trigonal sodium cobalt sulfide (Na₂Co₃S₆) in P3̄1m by r2SCAN => total magnetic moment per atom 0.00 μB per atom
ZrZn2Al in P4/mmm by r2SCAN => resistivity ρ at 300 K 12.4 μΩ cm